DFT (LDA) predicts that WHfV2O8 (space group Cmmm, orthorhombic) (remark: another spin order may be lower) has a total spin moment of 3.35 μB/formula unit.
DFT (r2SCAN) gives VIr2Te6 (space group C2/m, monoclinic) (remark: other calculations of this phase find no net moment) a total spin moment of 2.09 μB/formula unit.